Simulation summary

ordered Hf₀.₅Ti₀.₅O₂ (I4₁/a, #88), Hf vacancy by r²SCAN with HSE06 band edges → (4+/3+) transition level above the valence band 0.97 eV, (4+/3+) transition level below the conduction band 4.00 eV
CdZnSe2 (P3m1), interstitial Se by HSE06 hybrid DFT → (2+/+) double donor level above the valence band 0.08 eV, (2+/+) double donor level below the conduction band 1.68 eV, (+/0) donor level above the valence band 0.19 eV, (+/0) donor level below the conduction band 1.57 eV
AgInSeS (Cc, #9), In vacancy by r²SCAN+rVV10 with HSE06 band edges (remark: further charges may be stable) → (-/2-) double acceptor level above the valence band 0.84 eV, (-/2-) double acceptor level below the conduction band 0.38 eV
YSeF (P21/m), interstitial Y by r²SCAN with HSE06 band edges → (3+/2+) triple donor level above the valence band 1.30 eV, (3+/2+) triple donor level below the conduction band 1.75 eV, (2+/+) double donor level above the valence band 2.08 eV, (2+/+) double donor level below the conduction band 0.97 eV, (+/0) donor level above the valence band 2.59 eV, (+/0) donor level below the conduction band 0.46 eV